DFT results

Compound, Symmetry, Functional, Result
hexagonal trisodium antimonide, -, BLYP+D3(BJ), unit cell volume 209.0 Å³; number of formula units Z 2
orthorhombic LiMg₃(PO₄)(P₂O₇), "Pnma, no. 62", r2SCAN, volume of the unit cell 794.9 Å³; number of atoms in the cell 72; volume per atom 11.04 Å³
tetragonal BeZnTe₂, "I4̄2d, no. 122", LDA, unit cell volume 387.0 Å³; number of formula units Z 4; volume per atom 24.19 Å³
orthorhombic Bi₄Ni₄O₁₁, "Pnma, no. 62", r²SCAN+U, cell volume 996.4 Å³; number of formula units Z 4
tetragonal Gd₂SbO₂, "I4/mmm, no. 139", PBEsol, cell volume V 196.1 Å³; number of atoms in the cell 10; volume per atom 19.61 Å³
orthorhombic PdGeTe, "Pmn2₁, no. 31", PET-MAD-S 1.6 (machine-learned potential), volume of the unit cell 130.8 Å³; number of formula units Z 2
monoclinic HgNiF₅, "C2/m, no. 12", r²SCAN+U, unit cell volume (14 atoms) 171.9 Å³; volume per atom 12.28 Å³
monoclinic K₂SrZn₂S₄, "C2/m, no. 12", HSE06, cell volume V 468.0 Å³; number of formula units Z 2; volume per atom 26.00 Å³
NaNGeO, R3m, r2SCAN, "cell volume (hexagonal axes, 12 atoms) 209.0 Å³"
tetragonal CoPtNi₂Si₄, "I4mm, no. 107", MACE-MPA-0 (machine-learned potential), conventional cell volume (Z = 2) 198.7 Å³; volume per atom 12.42 Å³
monoclinic ordered Si₀.₅Ge₁.₅C₃, "Cm, no. 8", HSE06, unit cell volume (20 atoms) 209.6 Å³
monoclinic K₂Er₂NpSe₆, "C2/m, no. 12", r²SCAN+rVV10, unit cell volume (22 atoms) 671.2 Å³; volume per atom 30.51 Å³
orthorhombic CaNi₂O(PO₄)₂, "Pnma, no. 62", r²SCAN+U, volume of the conventional unit cell 633.9 Å³; number of formula units Z 4
triclinic MnIn₂S₂Se₂, "P1, no. 1", r2SCAN, unit-cell volume 187.5 Å³; number of atoms in the cell 7
rhombohedral Y₂Pd₆Si, "R3̄m, no. 166", r2SCAN, "conventional cell volume (hexagonal axes, Z = 3) 471.1 Å³"
orthorhombic ScOs₂Si₂, "Pbcm, no. 57", r2SCAN, cell volume 295.0 Å³; number of atoms in the cell 20; volume per atom 14.75 Å³
andradite garnet Ca₃Fe₂Si₃O₁₂, -, r²SCAN0, unit cell volume 1728 Å³; number of atoms in the cell 160
rhombohedral CsTcF₆, "R3̄m, no. 166", r2SCAN, "unit cell volume (hexagonal axes, 24 atoms) 434.3 Å³"
tetragonal ordered Zr₀.₅Ti₀.₅CuSi₂, "P4mm, no. 99", r2SCAN, cell volume (8 atoms) 116.2 Å³; volume per atom 14.52 Å³
tetragonal Ag₆CdIn, "P4/mmm, no. 123", LDA, volume of the unit cell 135.3 Å³; number of atoms in the cell 8
monoclinic BaSnP₂O₈, "C2/m, no. 12", PBE, cell volume V 359.1 Å³; number of atoms in the cell 24
tetragonal Ca₂La₄Hf₂ON, "I4/mmm, no. 139", HSE06, unit cell volume (20 atoms) 514.9 Å³
Y2AuZn, Pm, vdW-DF3-opt2, unit cell volume 91.89 Å³; number of formula units Z 1
monoclinic NdPuN₂I, "P2₁/m, no. 11", r2SCAN, cell volume V 238.8 Å³; number of formula units Z 2